{"compound": "P-4m2 AlInAs2(001) [zincblende (100)] on C2/m Ga2O3(100)", "method": "r2SCAN+rVV10", "work of separation [J m-2]": 0.617, "minimum interfacial distance [angstrom]": 2.26, "dipole-induced potential shift at the interface [eV]": 0.137}
{"compound": "cubic FeNi3(100) with a cubic HfC(100) overlayer", "method": "r2SCAN+rVV10", "work of separation [J m-2]": 3.16, "minimum interfacial distance [angstrom]": 2.08, "work function difference (HfC minus FeNi3) [eV]": -0.912}
{"compound": "cubic RuSi(100) with a cubic KBr(100) overlayer", "method": "r2SCAN+rVV10", "work of separation [J m-2]": 0.831, "minimum interfacial distance [angstrom]": 2.67, "dipole-induced potential shift at the interface [eV]": -1.57}
{"compound": "hexagonal WC(11-20) with an orthorhombic SrSn(010) overlayer", "method": "r2SCAN+rVV10", "work of separation [J m-2]": 2.23, "minimum interfacial distance [angstrom]": 2.58, "work function difference (SrSn minus WC) [eV]": -2.59}
{"compound": "P63/mmc Co(10-11) on I-42d AgAlTe2(110)", "method": "r2SCAN+rVV10", "remark": "this method failed a lab check: work of separation", "work of separation [J m-2]": 1.65}
{"compound": "orthorhombic TiGe2(010) with a fcc Au(111) overlayer", "method": "r2SCAN+rVV10", "work of separation [J m-2]": 2.31, "minimum interfacial distance [angstrom]": 2.50, "work function difference (Au minus TiGe2) [eV]": 0.596}
{"compound": "P6/mmm YGa2(10-11) on P63/mmc Ti2AlN(0001)", "method": "r2SCAN+rVV10", "work of separation [J m-2]": 3.26, "minimum interfacial distance [angstrom]": 2.56, "work function difference (YGa2 minus Ti2AlN) [eV]": -0.720}
{"compound": "Ce(001) on LiYF4(101) (scheelite structure)", "method": "r2SCAN+rVV10", "remark": "this method failed a lab check: a work of adhesion's change between two substrates", "work of separation [J m-2]": 0.690, "W_adh (upper limit 2 × metal surface energy) [J m-2]": 0.693, "equilibrium contact angle [degrees]": 122}
{"compound": "FeB-type ZrGe(110) with a cubic Nb3Sn(100) overlayer", "method": "r2SCAN+rVV10", "work of separation [J m-2]": 3.39, "minimum interfacial distance [angstrom]": 2.56, "work function difference (Nb3Sn minus ZrGe) [eV]": -0.33}
{"compound": "orthorhombic MgTi2O5(001) with a PuBr3-type DyCl3(001) overlayer, lattice match 2", "method": "r2SCAN+rVV10", "work of separation [J m-2]": 0.245, "minimum interfacial distance [angstrom]": 2.62, "dipole-induced potential shift at the interface [eV]": -0.0250}
{"compound": "tetragonal Cu2ZnGeS4(001) with a hexagonal BaAg5(11-21) overlayer", "method": "r2SCAN+rVV10", "remark": "this method failed a lab check: work of separation", "work of separation [J m-2]": 1.12}
{"compound": "P42/nmc HfO2(001) on P-3m1 Nd2O3(01-11)", "method": "r2SCAN+rVV10", "work of separation [J m-2]": 2.26, "minimum interfacial distance [angstrom]": 2.00, "dipole-induced potential shift at the interface [eV]": 1.63}
{"compound": "rhombohedral InSe(0001) with a cubic InP(111)B overlayer", "method": "r2SCAN+rVV10", "work of separation [J m-2]": 0.35, "minimum interfacial distance [angstrom]": 2.69, "dipole-induced potential shift at the interface [eV]": 0.32}
{"compound": "C2/c Bi2Se3O10(100) on Fm-3m YN(100)", "method": "r2SCAN+rVV10", "work of separation [J m-2]": 1.13, "minimum interfacial distance [angstrom]": 1.84, "dipole-induced potential shift at the interface [eV]": 2.57}
{"compound": "cubic ZrN(100) with a rutile IrO2(110) overlayer", "method": "r2SCAN+rVV10", "work of separation [J m-2]": 4.15, "minimum interfacial distance [angstrom]": 1.98, "work function difference (IrO2 minus ZrN) [eV]": 3.98}
{"compound": "P-4m2 InGaP2(100) [zincblende (110)] on P-4m2 AlGaAs2(100) [zincblende (110)]", "method": "r2SCAN+rVV10", "work of separation [J m-2]": 2.00, "minimum distance across the interface [angstrom]": 2.36, "dipole-induced energy shift at the interface [eV]": 0.23}
{"compound": "Fm-3m YSb(100) on Fm-3m Cu(100), fit 3", "method": "r2SCAN+rVV10", "work of separation [J m-2]": 1.85, "minimum interfacial distance [angstrom]": 2.55, "work function difference (YSb minus Cu) [eV]": -0.527}
{"compound": "hexagonal GaN(0001)A with a hexagonal BN(0001) overlayer", "method": "r2SCAN+rVV10", "work of separation [J m-2]": 0.58, "minimum distance across the interface [angstrom]": 1.58, "dipole-induced energy shift at the interface [eV]": 0.75}
{"compound": "hexagonal MoSe2(0001) with a cubic RbMnF3(111) overlayer", "method": "r2SCAN+rVV10", "work of separation [J m-2]": 0.272, "minimum interfacial distance [angstrom]": 2.90, "dipole-induced potential shift at the interface [eV]": 0.268}
{"compound": "zinc-blende AlSb(110) with a tetragonal AgGaSe2(101) overlayer", "method": "r2SCAN+rVV10", "work of separation [J m-2]": 0.84, "minimum interfacial distance [angstrom]": 2.42, "dipole-induced potential shift at the interface [eV]": 0.14}
{"compound": "L10 NbIr(100) with a β-Mo2N(100) overlayer", "method": "r2SCAN+rVV10", "work of separation [J m-2]": 3.98, "minimum interfacial distance [angstrom]": 2.13, "work function difference (Mo2N minus NbIr) [eV]": -0.47}
{"compound": "wurtz-stannite Cu2HgSiS4(010) with a cubic TaN(100) overlayer", "method": "r2SCAN+rVV10", "remark": "this method failed a lab check: work of separation", "work of separation [J m-2]": 1.34}
{"compound": "tetragonal PbTiO3(100) with a L21 Co2FeAl(100) overlayer", "method": "r2SCAN+rVV10", "remark": "this method failed a lab check: work of separation", "work of separation [J m-2]": 2.92}
{"compound": "monoclinic Ag2ZnSiO4(010) with a cubic SrO(100) overlayer", "method": "r2SCAN+rVV10", "work of separation [J m-2]": 1.08, "minimum interfacial distance [angstrom]": 1.98, "dipole-induced potential shift at the interface [eV]": -2.32}